DFT results

crystal; symmetry; system; method; remark; result
rutile GeO2; -; nitrogen-for-oxygen substitution (NO), in the growth environment that most promotes this defect; r2SCAN with HSE06 band edges; -; "defect formation energy at the valence band maximum (q = +1) 2.97 eV; defect formation energy at the valence band maximum (q = 0) 2.59 eV; defect formation energy at the valence band maximum (q = -1) 4.97 eV"
orthorhombic Sr2PO3N; Pnma, #62; chlorine-for-oxygen substitution (ClO), Wyckoff position 8d at (0.23, 0.53, 0.33), chemical potential limit that minimizes the defect formation energy; r2SCAN with HSE06 band edges; further charges may be stable; "defect formation energy at the valence band maximum (q = +1) 0.74 eV; defect formation energy at the valence band maximum (q = 0) 4.10 eV; defect formation energy at the valence band maximum (q = -1) 7.26 eV"
tetragonal In2AgAsS2; I-4m2, #119; silver antisite on the indium site (AgIn), in the growth environment that most promotes this defect; r2SCAN+rVV10 with HSE06 band edges; further charges may be stable; "defect formation energy at the valence band maximum (q = -1) 2.02 eV; defect formation energy at the valence band maximum (q = -2) 2.90 eV"
In4Se3; Pnnm; In vacancy, site 4g at 0.1 0.43 0, in the growth that favours it most; r2SCAN+rVV10 with HSE06 band edges; -; "defect formation energy at the valence band maximum (q = 0) 0.78 eV; defect formation energy at the valence band maximum (q = -1) 0.79 eV"
cubic Dy2O3; -; magnesium interstitial (Mg_i), in the growth environment that most promotes this defect; r2SCAN with HSE06 band edges; -; defect formation energy at the valence band maximum (q = +2) -5.65 eV
orthorhombic Ag2PdO2 (silver palladium oxide); Immm, #71; oxygen vacancy defect (VO), atomic chemical potentials pinned by the products of host decomposition; r2SCAN with HSE06 band edges; The perfect crystal gains by a distortion that a defect or a carrier set off in another calculation, so it is probably unstable at 0 K, and these numbers are for the undistorted form; "defect formation energy at the valence band maximum (q = 0) 0.74 eV; defect formation energy at the valence band maximum (q = -1) 1.94 eV; defect formation energy at the valence band maximum (q = -2) 3.34 eV"
cerussite (PbCO3); Pnma, #62; lithium-for-lead substitution (LiPb), in the growth environment that most promotes this defect; r2SCAN with HSE06 band edges; further charges may be stable; "defect formation energy at the valence band maximum (q = 0) 1.43 eV; defect formation energy at the valence band maximum (q = -1) 2.73 eV"
triclinic TaTe4I; P-1, #2; bromine-for-iodine substitution (BrI), atomic chemical potentials pinned by the products of host decomposition; r2SCAN+rVV10 with HSE06 band edges; -; "defect formation energy at the valence band maximum (q = 0) 0.29 eV; defect formation energy at the valence band maximum (q = -2) 1.84 eV"
triclinic Y4Zr3O12 (yttrium zirconium oxide); P-1, #2; yttrium antisite on the zirconium site (YZr), 2i, frac. coords. 0.15 0.6 0.33, growth conditions minimizing the defect's E_form; r2SCAN with HSE06 band edges; -; "defect formation energy at the valence band maximum (q = +1) 0.81 eV; defect formation energy at the valence band maximum (q = 0) 1.39 eV; defect formation energy at the valence band maximum (q = -1) 2.40 eV"
Zn4TeSe3; P-43m; interstitial Te, in the growth that favours it most; r2SCAN+rVV10 with HSE06 band edges; -; "defect formation energy at the valence band maximum (q = +3) 2.96 eV; defect formation energy at the valence band maximum (q = +2) 2.02 eV; defect formation energy at the valence band maximum (q = +1) 2.29 eV"
C16H12K2O6; P21/c; C vacancy, site 4e at 0.47 0.07 0.02, in equilibrium with the phases into which the crystal would decompose; r2SCAN+rVV10 with HSE06 band edges; Its formation energy is below zero at every Fermi level, so either the crystal takes up this defect in bulk, or a competing phase that would limit it isn't listed; "defect formation energy at the valence band maximum (q = 0) -0.19 eV; defect formation energy at the valence band maximum (q = -1) 5.41 eV; defect formation energy at the valence band maximum (q = -2) 9.57 eV"
monoclinic Bi2SO10Te2; C2/c, #15; chlorine-for-oxygen substitution (ClO), 8f position, fractional coordinates 0.2, 0.27, 0.62, synthesis conditions most favouring the defect; r2SCAN with HSE06 band edges; further charges may be stable; "defect formation energy at the valence band maximum (q = +1) -1.09 eV; defect formation energy at the valence band maximum (q = 0) 1.97 eV; defect formation energy at the valence band maximum (q = -1) 5.36 eV"
orthorhombic CaPt3O6 (calcium platinum oxide); Cmmm, #65; hydrogen interstitial (H_i), in the growth environment that most promotes this defect; r2SCAN with HSE06 band edges; further charges may be stable; defect formation energy at the valence band maximum (q = +1) 0.39 eV
Y2ZnS4; Pnma; Zn on Y's site, site 4a at 0 0 0, in the growth that favours it most; r2SCAN with HSE06 band edges; -; "defect formation energy at the valence band maximum (q = +3) 0.18 eV; defect formation energy at the valence band maximum (q = +2) 0.86 eV; defect formation energy at the valence band maximum (q = +1) 1.55 eV; defect formation energy at the valence band maximum (q = 0) 1.93 eV; defect formation energy at the valence band maximum (q = -1) 2.65 eV"
wurtzite InP; P6_3mc, #186; indium interstitial (In_i), in the growth environment that most promotes this defect; r2SCAN+rVV10 with HSE06 band edges; -; "defect formation energy at the valence band maximum (q = +2) 1.25 eV; defect formation energy at the valence band maximum (q = +1) 1.50 eV; defect formation energy at the valence band maximum (q = 0) 2.96 eV"
tetragonal BaO2; -; nitrogen-for-oxygen substitution (NO), atomic chemical potentials pinned by the products of host decomposition; r2SCAN with HSE06 band edges; -; "defect formation energy at the valence band maximum (q = +1) 0.90 eV; defect formation energy at the valence band maximum (q = 0) 2.20 eV; defect formation energy at the valence band maximum (q = -1) 4.88 eV"